| Compound | Space group | Case | Method | Remark | Result |
|---|---|---|---|---|---|
| tetragonal PbCrF4 | No. 140 | - | r2SCAN+U | - | volume 15.2 Å^3/atom |
| triclinic C24H26N4O14 | No. 2 | - | r2SCAN+rVV10 | - | 2p-projected electron count per C site in the occupied bands 2.6; mean energy of the filled carbon 2p states measured from the valence band edge -4.51 eV; 1s-projected electron count per H site in the occupied bands 0.6; mean energy of the filled hydrogen 1s states measured from the valence band edge -5.13 eV; 2p-projected electron count per O site in the occupied bands 4.6; mean energy of the filled oxygen 2p states measured from the valence band edge -3.29 eV |
| rhombohedral ordered Mg0.5Cd0.25Zn0.25O | No. 160 | - | HSE | - | calculated lowest direct band-gap energy E_dir 3.071 eV |
| NiZn | C2/m | - | r²SCAN | - | bandwidth of hyperbolic dispersion 0.00 eV; mean imaginary part of the interband dielectric function from 800 to 2500 nm 28 |
| monoclinic Sr2Ca3P4 | No. 14 | - | HSE06 + SOC | - | 900 K conductivity-to-relaxation-time ratio (undoped) 0.0021 ×10¹⁸ per Ω m s |
| orthorhombic Ho3Pt | No. 62 | - | r²SCAN | - | μ_net without 4f moments 0.45 μB per formula unit; magnetic polarization J with 4f moments omitted 0.048 T; percentage spin polarisation at EF without 4f moments 16 |
| HfRuSb | F-43m | - | r²SCAN | - | shortest Hf–Ru bond length 2.72 Å; shortest Ru–Sb bond length 2.72 Å |
| C14H19NO3 | Cc | - | r2SCAN+rVV10 | - | energy above hull (E_hull) 135 meV per atom; cohesion energy 4.73 eV per atom; mass density 1.35 g/cm3 |
| orthorhombic ordered Hg0.5Cd0.5Te | No. 31 | Li substituting for Hg (LiHg), in the growth that favours it most | r2SCAN+rVV10 with HSE06 band edges | - | energy of formation for net charge +1 with the electron chemical potential at the VBM 0.98 eV; energy of formation for net charge 0 with the electron chemical potential at the VBM 0.59 eV; energy of formation for net charge -1 with the electron chemical potential at the VBM 0.63 eV |
| Gd3BiO3 | C2/m | - | r²SCAN | - | second-order elastic constant C46 2.0 GPa |
| CaAlO(BO3) | Ccc2 | O vacancy, site 8d at 0.15 0.37 0.73 | DD-RSH-CAM | further charges may be stable; From another starting structure this defect rearranged the whole cell, so a lower form exists, its energies are upper limits, and its levels may be wrong | (2+/0) defect level above the top of the valence band 5.56 eV; (2+/0) defect level below the bottom of the conduction band 3.68 eV |
| tetragonal Y2Pt3AgGe4 | No. 115 | - | r²SCAN | - | second-order elastic constant C11 172 GPa; second-order elastic constant C12 99.3 GPa; second-order elastic constant C13 124 GPa; second-order elastic constant C33 166 GPa; second-order elastic constant C44 43.7 GPa; second-order elastic constant C66 29.8 GPa |
| Ta4InGeC2 | P-6m2 | - | r²SCAN | - | CIE 1976 lightness 74; color coordinate a* 1; b* value 2; chroma in the CIE L*a*b* colour space 2 |
| Ruddlesden–Popper Sr2FeO3F | - | - | r2SCAN+U | without LO-TO splitting | ω_max(Γ) 625 cm-1 |
| Ag2Cr3TaS8 | R-3m | - | r²SCAN | - | shortest Cr–S bond length 2.41 Å; shortest Ag–S bond length 2.43 Å; shortest Ta–S bond length 2.46 Å |
| cubic Pd3Bi2S2 | No. 199 | electron transport | r2SCAN + SOC | The undoped crystal's own electrons and holes change the coefficient by 10 μV/K or more up to 10²¹ per cm³ at 300 K, up to 10²¹ at 600 K and up to 10²¹ at 900 K, and the second set's often at heavier doping and lower temperature too. Those values hang on the overlap, and on giving electrons and holes the same relaxation time. r2SCAN can close a real gap | Seebeck coefficient (1e+18 cm⁻³ doping, 600 K) -4 μV/K; Seebeck coefficient (1e+19 cm⁻³ doping, 600 K) -4 μV/K; Seebeck coefficient (1e+20 cm⁻³ doping, 600 K) -4 μV/K; Seebeck coefficient (1e+21 cm⁻³ doping, 600 K) -7 μV/K |
| orthorhombic BaYAuTe2Se | No. 63 | - | r2SCAN + SOC | The undoped crystal's own electrons and holes change the coefficient by 10 μV/K or more up to 10¹⁸ per cm³ at 900 K, and the second set's often at heavier doping and lower temperature too. Those values hang on the gap, and on giving electrons and holes the same relaxation time. r2SCAN usually makes a gap too narrow. HSE06 gives these bands a gap of 1.18 eV | 600 K conductivity-to-relaxation-time ratio (undoped) 0.00063 ×10¹⁸ per Ω m s; 900 K conductivity-to-relaxation-time ratio (undoped) 0.020 ×10¹⁸ per Ω m s |
| tetragonal Ag4Zn5 | No. 139 | - | r²SCAN | - | wavelength of the dip in R(λ) 420 nm; dip reflectivity R_dip 68 % |
| orthorhombic BaSi2 | No. 62 | electron transport | HSE06 + SOC | - | Seebeck coefficient (1e+18 cm⁻³ doping, 300 K) -515 μV/K; Seebeck coefficient (1e+19 cm⁻³ doping, 300 K) -322 μV/K; Seebeck coefficient (1e+20 cm⁻³ doping, 300 K) -166 μV/K; Seebeck coefficient (1e+21 cm⁻³ doping, 300 K) -81 μV/K |
| La2CaAl | P4mm | - | HSE | - | softest optical mode frequency at q = 0 (negative if unstable) 64.93 cm-1 |
| orthorhombic Ba3Pb2(BO3)3Cl | No. 20 | - | HSE | - | calculated Eg (direct) 4.44 eV; calculated Eg (with SOC) 3.92 eV; calculated spin-orbit-corrected direct band-gap energy 3.95 eV |
| Cu2Sb | P4/nmm | - | r²SCAN | - | ħω_p 6.5 eV; Fermi-surface rms of the electron group velocity 0.99 ×10⁶ m/s; Fermi-level density of states g(EF) summed over spin 0.27 per eV per atom; λ 0.32; electron–phonon transport coupling constant λtr 0.34; λtr-weighted median phonon energy 12 meV |
| tetragonal Ru4AgGa5 | No. 123 | - | r²SCAN | - | ε1 at 633 nm 1.6; ε2 at 633 nm 14 |
| monoclinic Re2B | No. 12 | - | r²SCAN | - | volume 11.6 Å^3/atom |